Computed values

Task: estimate the HSE06 result for RbHgF (P4/nmm) (remark: doubtful: it relaxed to a cell whose proportions differ from the given one's by over 8%).
Answer: conventional cell volume 180.3 Å³ and number of atoms in the cell 6

Task: estimate the PBE result for Ge2N2O (Cmc21).
Answer: cell volume 287.3 Å³, number of formula units Z 4 and volume per atom 14.37 Å³

Task: estimate the r²SCAN result for Al3Y3Ge2 (Cmcm).
Answer: volume of the conventional unit cell (32 atoms) 704.3 Å³ and volume per atom 22.01 Å³

Task: estimate the r²SCAN+U result for Mn13Al4Ge2Sb2O28 (C2/m).
Answer: conventional cell volume 1163 Å³ and number of formula units Z 2

Q: What does PBEsol give for WVSiC3 (P3m1)?
A: The unit cell volume (Z = 1) is 68.25 Å³.

Q: What does PBE+D3(BJ) give for BiSbSeTe2 (R3m)?
A: The unit cell volume (hexagonal axes, 15 atoms) is 458.2 Å³.

Task: estimate the PBEsol result for V2H (I41/amd).
Answer: unit cell volume 223.1 Å³ and number of atoms in the cell 24

Task: estimate the r²SCAN+rVV10 result for CuK5PoO2 (P4/mmm).
Answer: cell volume V (9 atoms) 258.4 Å³ and volume per atom 28.71 Å³

Task: estimate the r²SCAN result for InRbTe (Cmcm).
Answer: conventional cell volume (12 atoms) 476.7 Å³

Q: What does vdW-DF3-opt1 give for AlSiO3 (P-31m)?
A: The volume of the conventional unit cell (Z = 2) is 108.6 Å³ and the volume per atom is 10.86 Å³.

Task: estimate the r²SCAN result for Ni6CuO12 (I-4m2).
Answer: unit-cell volume (Z = 4) 754.7 Å³

Q: What does PBEsol give for GaCu2BS4 (Ama2)?
A: The volume of the unit cell (Z = 4) is 512.7 Å³.

Task: estimate the r²SCAN result for PdAu (I41/amd).
Answer: unit cell volume (Z = 4) 129.5 Å³ and volume per atom 16.18 Å³

Q: What does PBEsol give for YInF6 (Fm-3m)?
A: The volume of the conventional unit cell (Z = 4) is 608.2 Å³.

Task: estimate the rMS-RPBEl result for Zr2Hf2As (P-3m1).
Answer: volume of the conventional unit cell 110.4 Å³, number of formula units Z 1 and volume per atom 22.07 Å³

Task: estimate the PBEsol result for CO2 (P6322).
Answer: cell volume V 105.1 Å³ and number of atoms in the cell 12